DFT results

| formula | symmetry | method | result |
|---|---|---|---|
| CaInGe | #12 | r2SCAN meta-GGA | minimum indium–germanium bond distance d_min 2.79 Å; minimum calcium–germanium bond distance d_min 3.09 Å |
| Cs2PtBr3Cl | #38 | r2SCAN+rVV10 | minimum platinum–chlorine bond distance d_min 2.33 Å; minimum platinum–bromine bond distance d_min 2.44 Å; minimum cesium–chlorine bond distance d_min 3.49 Å |
| RbKAu2Te2 | #164 | r2SCAN+rVV10 | minimum gold–tellurium bond distance d_min 2.71 Å; minimum potassium–gold bond distance d_min 3.60 Å; minimum rubidium–tellurium bond distance d_min 3.73 Å |
| K2NaAlSb2 | Ibam | r2SCAN+rVV10 | minimum aluminum–antimony bond distance d_min 2.75 Å; minimum sodium–antimony bond distance d_min 3.11 Å; minimum potassium–antimony bond distance d_min 3.51 Å |
| Y2Rh5CuB2 | P4/mbm | r2SCAN meta-GGA | minimum rhodium–boron bond distance d_min 2.22 Å; minimum yttrium–boron bond distance d_min 2.65 Å; minimum rhodium–copper bond distance d_min 2.68 Å |
| Ba2Co2ClF7 | #11 | r2SCAN+U | minimum cobalt–fluorine bond distance d_min 2.00 Å; minimum cobalt–chlorine bond distance d_min 2.52 Å; minimum barium–fluorine bond distance d_min 2.64 Å |
| BaIn2Te2Se2 | #66 | r2SCAN+rVV10 | minimum indium–selenium bond distance d_min 2.59 Å; minimum indium–tellurium bond distance d_min 2.80 Å; minimum barium–selenium bond distance d_min 3.46 Å |
| CeMgPd2As2 | P-3m1 | r2SCAN meta-GGA | minimum palladium–arsenic bond distance d_min 2.54 Å; minimum magnesium–palladium bond distance d_min 2.77 Å; minimum cerium–arsenic bond distance d_min 3.05 Å |